DFT results

According to r2SCAN+U, Ni₂O₆Pu (Pnnm) has a field gradient Vzz (Ni) of -1.40 ×10²¹ V/m², a field gradient's asymmetry (Ni) of 0.38, a quadrupole coupling size (Ni) of 5.50 MHz and a highest NQR line (Ni) of 2.82 MHz.

At the r2SCAN+rVV10 level, As₂Mn₂Ra (I4/mmm) shows a field gradient Vzz (As) of -1.28 ×10²¹ V/m², a field gradient's asymmetry (As) of 0.00, a quadrupole coupling size (As) of 9.66 MHz and a highest NQR line (As) of 4.83 MHz.

At the r2SCAN meta-GGA level, Cu₂Sn₄TiZr (P4mm) shows a field gradient Vzz (Zr) of -1.53 ×10²¹ V/m², a field gradient's asymmetry (Zr) of 0.00, a quadrupole coupling size (Zr) of 6.53 MHz, a highest NQR line (Zr) of 1.96 MHz, a field gradient Vzz (Ti) of -1.86 ×10²¹ V/m² and a field gradient's asymmetry (Ti) of 0.00.

At the r2SCAN+rVV10 level, C₁₆H₂₀O₃S (Cc) shows a field gradient Vzz (S) of -2.71 ×10²¹ V/m², a field gradient's asymmetry (S) of 0.75, a quadrupole coupling size (S) of 4.55 MHz and a highest NQR line (S) of 2.48 MHz.

At the r2SCAN meta-GGA level, HfOSc₂Zr (P4/mmm) shows a field gradient Vzz (Sc) of 1.95 ×10²¹ V/m², a field gradient's asymmetry (Sc) of 0.92, a quadrupole coupling size (Sc) of 10.4 MHz, a highest NQR line (Sc) of 2.02 MHz, a field gradient Vzz (Hf) of -4.53 ×10²¹ V/m² and a field gradient's asymmetry (Hf) of 0.00.

At the r2SCAN+U level, F₂FeO₃W (Cmcm) shows a field gradient Vzz (Fe) of 10.1 ×10²¹ V/m², a field gradient's asymmetry (Fe) of 0.67, a field gradient Vzz (W) of -15.8 ×10²¹ V/m², a field gradient's asymmetry (W) of 0.96, a field gradient Vzz (F) of -6.34 ×10²¹ V/m² and a field gradient's asymmetry (F) of 0.91.

According to r2SCAN meta-GGA, Pt₂Ru (Cmcm) has a field gradient Vzz (Ru) of -1.13 ×10²¹ V/m², a field gradient's asymmetry (Ru) of 0.83, a quadrupole coupling size (Ru) of 12.5 MHz and a highest NQR line (Ru) of 3.41 MHz.

At the r2SCAN meta-GGA level, O₆PtSr₃ (R-3) shows a field gradient Vzz (Sr) of -3.25 ×10²¹ V/m², a field gradient's asymmetry (Sr) of 0.98, a quadrupole coupling size (Sr) of 24.0 MHz and a highest NQR line (Sr) of 3.67 MHz.